orthorhombic Na<sub>6</sub>SeI in Amm2, orthorhombic / r2SCAN+rVV10 / unit cell volume 530.1 Å³ / number of formula units Z 2
trigonal MgZn<sub>5</sub>O<sub>6</sub> in P3m1, trigonal / r2SCAN / unit cell volume 141.7 Å³ / number of atoms in the cell 12
tetragonal CsNa<sub>2</sub>AsO<sub>4</sub> in I-42m, tetragonal / PET-MAD-S 1.6 (machine-learned potential) / unit cell volume 266.3 Å³ / number of formula units Z 2
cubic CrF<sub>3</sub> in Fd-3m, cubic / r2SCAN+U / unit cell volume (Z = 16) 1053 Å³ / volume per atom 16.46 Å³
TiMnPtAl in F-43m / r2SCAN / conventional cell volume (16 atoms) 217.8 Å³
tetragonal ordered Ga<sub>0.5</sub>Sc<sub>0.5</sub>N in P-4m2, tetragonal / PBE / cell volume V 52.94 Å³ / number of atoms in the cell 4 / volume per atom 13.24 Å³
rhombohedral Ti<sub>2</sub>NbW<sub>3</sub>N<sub>6</sub> in R3, rhombohedral / PBEsol / unit cell volume (hexagonal axes) 354.2 Å³ / number of formula units Z 3
cubic YZr<sub>3</sub>N<sub>4</sub> in Pm-3m, cubic / PBEsol / unit cell volume 98.43 Å³ / number of atoms in the cell 8
tetragonal SrCaCr<sub>2</sub>Bi<sub>4</sub> in P4mm, tetragonal / LDA (remark: not the ground state; doubtful) / volume of the unit cell 207.5 Å³ / number of atoms in the cell 8
SrCaN4 in C2 / SevenNet-l3i5 (machine-learned potential) / unit cell volume (12 atoms) 175.1 Å³ / volume per atom 14.59 Å³
orthorhombic tridymite (SiO<sub>2</sub>) in C222<sub>1</sub>, orthorhombic / rigid-ion Morse (force field) / unit cell volume 364.7 Å³ / number of formula units Z 8
monoclinic Sr<sub>5</sub>Fe<sub>4</sub>MoO<sub>15</sub> in C2/m, monoclinic / r2SCAN+U / cell volume V (Z = 2) 595.5 Å³
tetragonal Nb<sub>3</sub>Mo<sub>2</sub> in I4/mmm, tetragonal / r2SCAN+rVV10 / cell volume V (10 atoms) 168.0 Å³
SrGa2P2 in P63/mmc / r2SCAN / volume of the conventional unit cell (10 atoms) 223.6 Å³
RbAgSi2 in P4/mmm / AM05 / unit cell volume (4 atoms) 187.8 Å³ / volume per atom 46.96 Å³
MnNiN2 in I-42d / r2SCAN+rVV10 / cell volume V 153.1 Å³ / number of atoms in the cell 16 / volume per atom 9.567 Å³
tetragonal Y<sub>2</sub>MgTiN in P4/mmm, tetragonal / r2SCAN / cell volume V (Z = 1) 102.4 Å³
KSrP in F-43m / LDA / unit cell volume (Z = 4) 378.8 Å³ / volume per atom 31.57 Å³
cubic MgCo in Fd-3m, cubic / r2SCAN / conventional cell volume (Z = 48) 1463 Å³ / volume per atom 15.24 Å³
rhombohedral Ba<sub>3</sub>Rh<sub>2</sub> in R-3, rhombohedral / r2SCAN / unit cell volume (hexagonal axes) 1462 Å³ / number of atoms in the cell 45
C14 TaMn<sub>2</sub> / MACE-MPA-0 (a learned potential that was trained on PBE), at its own relaxed structure and not DFT's / volume of the conventional unit cell 156.5 Å³ / number of formula units Z 4 / volume per atom 13.04 Å³
orthorhombic BaCdO<sub>2</sub> in Pnma, orthorhombic / r2SCAN / unit-cell volume (16 atoms) 270.7 Å³
trigonal Ga<sub>2</sub>NP in P3m1, trigonal / PBE / cell volume V 64.56 Å³ / number of atoms in the cell 4 / volume per atom 16.14 Å³
trigonal Li<sub>2</sub>Ta<sub>2</sub>SeTe<sub>3</sub> in P3m1, trigonal / PET-OMat-S+D3(BJ) (machine-learned potential) / unit cell volume 162.6 Å³ / number of atoms in the cell 8